DFT results

| Crystal | Space group | Functional | Result |
|---|---|---|---|
| In6Hg3Hf2La | C2/m | MACE-MPA-0 (machine-learned potential) | unit cell volume (24 atoms) 569.8 Å³; volume per atom 23.74 Å³ |
| MoFrF6 | Immm | r²SCAN+U | unit cell volume (16 atoms) 495.7 Å³ |
| CrBa2F6 | Cmce | DFT (r2SCAN) | unit cell volume 562.3 Å³; number of atoms in the cell 36 |
| GaS (gallium(II) sulfide) | R-3m | DFT (LDA) | unit cell volume (hexagonal axes) 249.9 Å³; number of formula units Z 6 |
| YPdP | P-6m2 | hybrid DFT (HSE06) | unit cell volume (Z = 1) 56.16 Å³ |
| AlNbTiC | P6_3mc | PET-MAD-S 1.6 (machine-learned potential) | unit cell volume (8 atoms) 112.9 Å³ |
| PbCd3S4 | Cc | DFT (r2SCAN) | unit cell volume 845.7 Å³; number of formula units Z 4; volume per atom 26.43 Å³ |
| MgCN2 (magnesium cyanamide) | R-3m | DFT (r2SCAN) | unit cell volume (hexagonal axes) 129.7 Å³; number of atoms in the cell 12; volume per atom 10.81 Å³ |